r2SCAN with spin–orbit coupling predicts that triclinic PdSe6Br2 (P-1) has an energy separation of the spin-split valence bands of 0.00 meV, a linear spin-splitting coefficient for holes of 0.00 eV Å, a CB spin splitting of 0.00 meV and a CB spin-splitting coefficient α of 0.00 eV Å.